TlYTe2 [R3m]
functional: r2SCAN+rVV10
unit cell volume (hexagonal axes, 12 atoms): 413.2 Å³

PbSn2ZnTe4 [P2/m, No. 10]
functional: PET-OMat-S (machine-learned potential)
unit cell volume: 250.6 Å³
number of atoms in the cell: 8
volume per atom: 31.33 Å³

Al2Mo3O12 [P21/c]
functional: DFT-PBEsol
unit cell volume (Z = 8): 2093 Å³
volume per atom: 15.39 Å³

Sr4Bi2O [I4mm, No. 107]
functional: DFT-PBEsol
unit cell volume: 432.8 Å³
number of formula units Z: 2
volume per atom: 30.91 Å³

BiBO3 [P63mc]
functional: r2SCAN+rVV10
unit cell volume (10 atoms): 123.5 Å³

MgZnO2 [R3m, No. 160]
functional: SevenNet-l3i5 (machine-learned potential)
unit cell volume (hexagonal axes): 148.0 Å³
number of formula units Z: 3

Ag2VNbO6 [Fm-3m, No. 225]
functional: SevenNet-0 (machine-learned potential)
unit cell volume (40 atoms): 482.8 Å³

ZnHg2STe2 [P3m1]
functional: PET-MAD-S 1.6 (machine-learned potential)
unit cell volume (6 atoms): 179.9 Å³
volume per atom: 29.99 Å³

CoTaO3 [R-3]
functional: PET-OMat-S (machine-learned potential)
unit cell volume (hexagonal axes): 349.1 Å³
number of formula units Z: 6
volume per atom: 11.64 Å³

PdPtCd2 [P4/mmm]
functional: DFT (r2SCAN)
unit cell volume: 67.84 Å³
number of atoms in the cell: 4

BaRh2Sb [R-3m, No. 166]
functional: r2SCAN+rVV10
unit cell volume (hexagonal axes): 291.4 Å³
number of atoms in the cell: 12

Ag2ZnSnTe4 [I-4]
functional: r2SCAN+rVV10
unit cell volume: 505.3 Å³
number of atoms in the cell: 16